First-principles data

## orthorhombic LaNi4Ge (Cmmm, #65)
DFT (PBEsol) results
formation enthalpy: -0.48 eV per atom

## Mg3Se2S (Cc)
diffusion Monte Carlo on cohesion (with LDA's fixed nodes, against r2SCAN+rVV10) results
DMC correction to the cohesive energy: -0.13 eV per atom

## (100)-oriented orthorhombic Sr2YGaTe5 surface (Cmc21, #36), half a plane of Sr2YGaTe5 termination above Sr2YGaTe5, from the bulk band edges
r2SCAN+rVV10 results
surface EA: 3.99 eV

## amorphous Al0.6Y0.4O1.5
r2SCAN+rVV10 results
remark: a learned potential made the glass
site-averaged Al Born charge: 2.71 e
site-averaged O Born charge: -2.05 e
site-averaged Y Born charge: 3.63 e

## OsRuAl4 (Pmc21), 1 + 1 superlattice
DFT (PBEsol) results
transverse sound velocity vt of the polycrystalline aggregate: 3.298 km/s
elastic Debye temperature θD: 456.2 K

## AgSnTeS4 (Imma)
r2SCAN meta-GGA results
Fermi-level density of states g(EF) in the presence of SOC: 0.33 per eV per atom

## cubic double perovskite Sr2MnTeO6
HSE12 results
remark: not the ground state
atomic volume: 12.9 Å³/atom

## GaAs(110) [F-43m]/HgF2(110) [Fm-3m]
r2SCAN+rVV10 results
interfacial work of separation: 1.97 J m⁻²
shortest interatomic distance across the interface: 1.83 Å

## monoclinic K2TlYO4 (P2/m, #10)
r2SCAN meta-GGA results
convex hull distance ΔE_hull: 21 meV atom⁻¹
cohesive energy per atom: 4.49 eV per atom
density: 5.69 g/cc
SOC-corrected formation energy: -2.066 eV per atom

## hexagonal Fe3GaPb2 (P6/mmm, #191)
HSE06 hybrid DFT results
DOS within ~0.4 eV of EF: 0.410 states/eV per atom
largest local magnetic moment (spin contribution): 3.108 μ_B

## Ti2PbC MAX phase
r2SCAN meta-GGA results
unscreened plasma frequency: 4.45 eV
root mean square (RMS) electron velocity on the Fermi surface: 4.76 ×10⁵ m/s
product of resistivity and mean free path: 12.8 ×10⁻¹⁶ Ω m²
minimum plasma frequency: 2.45 eV
largest intraband plasma frequency: 5.17 eV
ρλ along the most favorable axis: 9.54 ×10⁻¹⁶ Ω m²

## GaSi2HS (R3m)
r2SCAN+rVV10 results
occupation n_4s per Ga atom: 1.1
VBM-referenced center of mass of the occupied Ga 4s partial DOS: -7.25 eV
occupation n_4p per Ga atom: 1.7
occupation n_3p per Si atom: 2.8
VBM-referenced center of mass of the occupied Si 3p partial DOS: -3.29 eV
occupation n_1s per H atom: 1.1